triclinic Fe3N3H2 (P1) by r²SCAN => total magnetic moment 0.00 μB per formula unit
LiCoAlF6 (P312) by r2SCAN+U => total magnetic moment 0.00 μB per formula unit
cubic NbVBr6 (Fm-3m) by PBEsol (remark: another spin order may be lower) => total magnetic moment 1.94 μB per formula unit
monoclinic FeMn2Pd2Ni3 (P2/m) by r²SCAN (remark: not the ground state) => total magnetic moment 13.94 μB per formula unit